We ran a learned potential, harmonic, on a structure that the potential relaxed and DFT didn't on Ba2MgWO6 (space group Fm-3m) (element: Mg) and found that its MLIP ratio of the top to the bottom of the first phonon gap (1 if gapless) is 1.08, its ZPE (MLIP) is 61.2 meV/atom, its vibrational entropy at 298 K from a machine-learning potential is 216 J/(mol K), its magnesium phonon band centre from a machine-learned interatomic potential is 309 cm-1 and its single-axis rms vibrational amplitude of magnesium at 298 K with a machine learning interatomic potential is 0.070 Å.